r²SCAN with HSE06 band edges run on GaPSeS3 (P1), Se vacancy finished: (+2/+1) defect level above the top of the valence band = 0.60 eV, (+2/+1) defect level below the bottom of the conduction band = 2.53 eV, (+1/0) defect level above the top of the valence band = 0.83 eV, (+1/0) defect level below the bottom of the conduction band = 2.31 eV, (0/-1) defect level above the top of the valence band = 2.04 eV, (0/-1) defect level below the bottom of the conduction band = 1.09 eV
HSE06 hybrid DFT run on C (Fd-3m), Mg on C's site next to interstitial C finished: (-1/-2) defect level above the top of the valence band = 4.48 eV, (-1/-2) defect level below the bottom of the conduction band = 0.83 eV
DD-RSH-CAM run on Mg3Te2Se (#9), substitutional fluorine on the selenium site (remark: further charges may be stable) finished: (+1/-1) defect level above the top of the valence band = 2.91 eV, (+1/-1) defect level below the bottom of the conduction band = 1.02 eV
HSE06 hybrid DFT run on Mg2TeS (P3m1), interstitial Mg (remark: further charges may be stable) finished: (+2/+1) defect level above the top of the valence band = 1.75 eV, (+2/+1) defect level below the bottom of the conduction band = 0.65 eV